| Crystal | Space group | Method | Result |
|---|---|---|---|
| rhombohedral Ni3SeO5 | R3 | r2SCAN+rVV10 | cell volume V (hexagonal axes) 335.3 Å³; number of formula units Z 3 |
| monoclinic WMo2Se6 | Cm | MACE-MPA-0+D3(BJ) (machine-learned potential) | cell volume V (Z = 2) 364.8 Å³; volume per atom 20.27 Å³ |
| Sc2GaAlO6 | R-3 | SevenNet-0 (machine-learned potential) | cell volume V (hexagonal axes) 316.0 Å³; number of formula units Z 3 |
| TaTi3Si8 | C222 | MACE-MPA-0 (machine-learned potential) | cell volume V 340.2 Å³; number of formula units Z 2; volume per atom 14.18 Å³ |
| cubic Ba2AgAs | Fm-3m | DFT (PBEsol) | cell volume V (16 atoms) 496.0 Å³; volume per atom 31.00 Å³ |
| tetragonal AuLiCuPSe4 | I-4 | DFT (PBEsol) | cell volume V 348.4 Å³; number of atoms in the cell 16; volume per atom 21.78 Å³ |
| trigonal PbZn2S3 | P3m1 | DFT (r2SCAN) | cell volume V (Z = 1) 142.3 Å³ |
| hexagonal tungsten mononitride (WN) | P6_3mc | DFT (PBE) | cell volume V 47.63 Å³; number of atoms in the cell 4; volume per atom 11.91 Å³ |
| rhombohedral HgSnCO | R3m | WC | cell volume V (hexagonal axes, Z = 3) 197.4 Å³ |
| rhombohedral In3AlBi4 | R3m | DFT (PBEsol) | cell volume V (hexagonal axes) 872.7 Å³; number of formula units Z 3 |
| monoclinic Cu6V2S4TeSe3 | Cm | DFT (PBEsol) | cell volume V 648.4 Å³; number of formula units Z 2 |
| lanthanum stannate pyrochlore | - | DFT (PBE) | cell volume V (Z = 8) 1289 Å³ |
| tetragonal PtRhCuAl3 | I4/mmm | HSEsol | cell volume V (24 atoms) 319.8 Å³; volume per atom 13.32 Å³ |
| tetragonal Na5F4Br | I4/m | hybrid DFT (HSE06) | cell volume V (Z = 2) 313.9 Å³; volume per atom 15.70 Å³ |
| tetragonal GaAl2N2P | I-4m2 | DFT (r2SCAN) | cell volume V 163.1 Å³; number of atoms in the cell 12; volume per atom 13.60 Å³ |
| cubic K2LiAlF6 | Fm-3m | r2SCAN+rVV10 | cell volume V 468.0 Å³; number of atoms in the cell 40; volume per atom 11.70 Å³ |
| tetragonal Pt4Cu3Ge | I4/mmm | DFT (r2SCAN) | cell volume V 219.7 Å³; number of formula units Z 2 |
| hexagonal MoAsBr | P-6m2 | rev-vdW-DF2 | cell volume V (Z = 2) 119.8 Å³ |
| rhombohedral Ge2BiSbSe5 | R3m | vdW-DF3-opt1 | cell volume V (hexagonal axes) 688.5 Å³; number of atoms in the cell 27 |
| Ba4SeTe3 | Cmmm | DFT (PBEsol) | cell volume V (16 atoms) 642.0 Å³ |
| tetragonal Sr2LaGaS5 | I4/mcm | DFT (r2SCAN) | cell volume V (Z = 4) 839.2 Å³ |
| Cu2BeSiS4 | I-42m | DFT (r2SCAN) | cell volume V 265.4 Å³; number of atoms in the cell 16 |
| hexagonal niobium phosphide (NbP) | P-6m2 | DFT (PBE) | cell volume V (Z = 1) 32.05 Å³ |
| rhombohedral Co2Ni2Cu | R3m | DFT (r2SCAN) | cell volume V (hexagonal axes) 162.0 Å³; number of formula units Z 3 |
| monoclinic KLiCuPO4 | C2 | hybrid DFT (HSE06) | cell volume V 192.8 Å³; number of atoms in the cell 16 |
| trigonal Nb2Fe | P-3m1 | MACE-MPA-0 (machine-learned potential) | cell volume V 94.90 Å³; number of formula units Z 2; volume per atom 15.82 Å³ |
| tetragonal ZrSi4C5 | I-4 | GFN1-xTB (tight binding) | cell volume V (20 atoms) 241.7 Å³ |
| monoclinic CuNiO2 | C2/m | DFT (PBEsol) | cell volume V 74.29 Å³; number of atoms in the cell 8; volume per atom 9.287 Å³ |
| monoclinic Rb2PdCd2Cl8 | C2/m | WC | cell volume V 680.4 Å³; number of atoms in the cell 26; volume per atom 26.17 Å³ |
| tetragonal Sn2SbAs3 | I4/mmm | r2SCAN+rVV10 | cell volume V 284.2 Å³; number of formula units Z 2 |
| rhombohedral Ca2Rh3Zn | R-3m | hybrid DFT (HSE06) | cell volume V (hexagonal axes) 319.1 Å³; number of atoms in the cell 18 |
| BaCa3O4 | Pm-3m | PBEsol+D3 | cell volume V 125.0 Å³; number of formula units Z 1; volume per atom 15.62 Å³ |